Ga5Pt2La (Immm, orthorhombic)
functional: r²SCAN
energy above hull (E_hull): 47 meV atom⁻¹
cohesive energy Ec: 4.45 eV atom⁻¹
electronic density of states at the Fermi level N(EF): 0.28 per eV per atom
bare Sommerfeld coefficient: 5.20 mJ/(mol K²)
mass density: 9.78 g cm⁻³
energy of formation including the spin-orbit interaction: -0.756 eV atom⁻¹